Within rev-vdW-DF2, HfTiSe2Te2 in C2/m, No. 12 is found to have a ⟨dNN⟩ (Ti site, 6-fold coordination) of 2.717 angstrom.